Computed values

Q: What does DFT (r2SCAN) give for Al2 Au8 Mg1 in P-1, triclinic?
A: The energy above the hull (EAH) is 12 meV atom⁻¹, the atomisation energy per atom is 3.62 eV atom⁻¹, the electronic density of states at the Fermi level N(EF) is 0.21 per eV per atom, the bare Sommerfeld coefficient is 5.5 mJ/(mol K²), the ρ_calc is 14.34 g/cm^3 and the ΔHf (incl. SOC) is -0.329 eV atom⁻¹.

Q: What does DFT (r2SCAN) give for Fe1 Ge2 La1 in Cmmm, orthorhombic?
A: The energy above the hull (EAH) is 59 meV atom⁻¹, the atomisation energy per atom is 4.62 eV atom⁻¹, the electronic density of states at the Fermi level N(EF) is 0.53 per eV per atom, the bare Sommerfeld coefficient is 4.96 mJ/(mol K²) and the ρ_calc is 6.97 g/cm^3.

Task: estimate the DFT (r2SCAN) result for Mn1 Ni1 V6 in P4/mmm, tetragonal.
Answer: energy above the hull (EAH) 63 meV atom⁻¹, atomisation energy per atom 4.57 eV atom⁻¹, electronic density of states at the Fermi level N(EF) 0.75 per eV per atom, bare Sommerfeld coefficient 14.08 mJ/(mol K²) and ρ_calc 6.90 g/cm^3

Task: estimate the DFT (r2SCAN) result for Ag2GaAl in Pmm2.
Answer: energy above the hull (EAH) 37 meV atom⁻¹, atomisation energy per atom 3.05 eV atom⁻¹, electronic density of states at the Fermi level N(EF) 0.25 per eV per atom, bare Sommerfeld coefficient 2.32 mJ/(mol K²) and ρ_calc 7.82 g/cm^3